Simulation summary

Nb2Pt2InAl [Pm]
functional: r²SCAN
electron occupation of the 4d subshell per niobium atom: 4.1
centroid of the occupied Nb 4d PDOS (E_VBM = 0): -2.31 eV
electron occupation of the 5d subshell per platinum atom: 8.7
centroid of the occupied Pt 5d PDOS (E_VBM = 0): -4.33 eV
electron occupation of the 5s subshell per indium atom: 1.1
centroid of the occupied In 5s PDOS (E_VBM = 0): -6.05 eV